CsTbTeCl2 (Pnma) | r2SCAN+rVV10 | density: 4.79 g/cm³ | energy above competing phases: 19 meV/atom
MgPt2Zn5 (Immm) | r2SCAN meta-GGA (remark: elastically unstable) | density: 9.51 g/cm³
Cs2Zr9Ru12Al5Sb2 (P-4m2, no. 115) | DFT (PBEsol) | density: 7.67 g/cm³ | energy above competing phases: 47 meV/atom | states at Fermi level: 0.68 per eV per atom
KAg(NO3)F (P212121, no. 19) | r2SCAN meta-GGA | density: 3.58 g/cm³ | energy above competing phases: 25 meV/atom | cohesive energy: 3.62 eV/atom